With r²SCAN, we obtain for monoclinic Pd$_3$AuSb in C2/c a plasma energy ħω_p of 5.14 eV, a root-mean-square Fermi velocity of 6.09 ×10⁵ m/s, a ρ$_{0λ}$ product of 12.3 ×10⁻¹⁶ Ω m², a lowest plasma frequency ω$_p$ of 3.60 eV, a largest principal plasma frequency of 6.09 eV and a ρλ along the most favorable axis of 8.97 ×10⁻¹⁶ Ω m².
With r²SCAN, we obtain for orthorhombic TaPdPt in Ama2 a plasma energy ħω_p of 4.16 eV, a root-mean-square Fermi velocity of 5.28 ×10⁵ m/s, a ρ$_{0λ}$ product of 16.0 ×10⁻¹⁶ Ω m², a lowest plasma frequency ω$_p$ of 4.12 eV, a largest principal plasma frequency of 4.21 eV and a ρλ along the most favorable axis of 15.7 ×10⁻¹⁶ Ω m².